Computed values

Mg3In5Ga3 [P-62m] by r2SCAN → reflectance at a wavelength of 450 nm 85 %, reflectance at a wavelength of 550 nm 88 %, reflectance at a wavelength of 633 nm 88 %, reflectance at a wavelength of 650 nm 88 %
W5RhIr6 [Immm] by r2SCAN → ρ × λ (worst axis) 18.2 ×10⁻¹⁶ Ω m²
AgInSeS [Cc], (110) facet, top layer Ag, then Se, from the bulk band edges by r²SCAN+rVV10 → surface EA 5.11 eV
Cu3As [I-43d] by r2SCAN (remark: metallic, and in good metals electrons carry most of the heat) → Pugh's ratio B/G 2.69, longitudinal sound velocity 4.58 km/s, vt 2.28 km/s, mean sound speed 2.56 km/s, Debye temperature 319 K, κ_min 0.89 W m⁻¹ K⁻¹
AuAlSnS4 [I-4] by PBEsol → E_f -0.51 eV/atom
Hf5Co4 [C2/m] by r2SCAN → interband part of Im ε(ω) at a photon energy of 0.5 eV 85, interband part of Im ε(ω) at a photon energy of 0.75 eV 51, interband part of Im ε(ω) at a photon energy of 1 eV 39, interband part of Im ε(ω) at a photon energy of 1.25 eV 36, interband part of Im ε(ω) at a photon energy of 1.5 eV 32, interband part of Im ε(ω) at a photon energy of 2 eV 26
Sr2MgTeO6 [C2/m] by r2SCAN → pressure derivative of the band gap 60.6 meV/GPa, computed hydrostatic deformation potential of the gap (dE_g/dlnV) -8.14 eV, computed direct band gap deformation potential ∂Eg,dir/∂ln V -8.13 eV, bulk modulus (K) 134 GPa
Gd2ZnTiO6 [P21/c], at 300 K by r2SCAN → median mean free path Λ of thermal energy carriers 41 nm, median heat-carrier speed 2.8 km/s, median phonon scattering time for heat-carrying modes 11 ps
BaZnSn4 [Cmcm] by r2SCAN → Zn quadrupolar coupling magnitude 5.22 MHz, Zn NQR frequency ν_NQR (highest line) 1.39 MHz
AgBi(IO3)4 [Cc] by r²SCAN+rVV10 → volume per atom 15.4 Å3/atom
C31H41ClCuN5O [P1] by r²SCAN+rVV10 → energy above hull (E_hull) 144 meV/atom, energy of cohesion 4.70 eV/atom, ρ_calc 1.40 g/cm^3
double perovskite Sr2NiIrO6 [P21/c], neutral strontium vacancy, Sr-rich conditions by r²SCAN+U → energy of formation 8.83 eV
Ni2RhSb [I-4m2] by r2SCAN → E_f -0.16 eV/atom
Pd4Pt5Ga4 [I4/m] by r2SCAN → shear modulus 46.8 GPa, modulus of elasticity 130 GPa, Poisson coefficient 0.39, ρ_calc 14.5 g/cm^3, bulk modulus (K) 196 GPa, universal anisotropic index 0.15
La2ScGaO6 [P21/c], at 300 kelvin by r2SCAN → upper cut-off frequency enclosing 50% of the integrated spectral thermal conductivity κ(ω) 54 cm-1, upper cut-off frequency enclosing 90% of the integrated spectral thermal conductivity κ(ω) 184 cm-1
Ce3Al2I2 [C2/m] by r²SCAN+rVV10 → ρ × λ (worst axis) 205 ×10⁻¹⁶ Ω m², charge-current spin polarization Pj -37 %
Th2S3-type Ti2O3 by r²SCAN+U → ρ_calc 5.17 g/cm^3, E_compound − E_competing phases 63 meV/atom [measured: Ti2O3 (R-3c): density = 4468 kg/m³]
Ga3Al2P2Sb3 [R3m], +1% biaxial strain in the (0001) plane, other dimensions held by AM05 → computed direct band gap 0.202 eV
Li7In2 [P-3m1] by r2SCAN → Li–Li nearest-neighbor distance 2.79 Å, closest Li–In contact distance 2.84 Å
BaBiS2F [P4/nmm], (100) facet, 8.4 Å thin film by r2SCAN → surface ionization potential (IP) 5.22 eV
NaCdGaTe3 [Cm] by LDA → hole conductivity effective mass (directional harmonic mean) 0.847 m_e
As4Se2S3 [C2/c], uniaxially strained by -2.4% along [100] by r²SCAN+rVV10 (remark: doubtful) → extinction coefficient κ (λ = 589 nm) 0.935
Sr4Tl2N [I41/amd] by r2SCAN → N(EF) including spin-orbit coupling 0.46 per eV per atom
GdPd2Ge [Pnma] by r2SCAN → DOS at EF 0.38 per eV per atom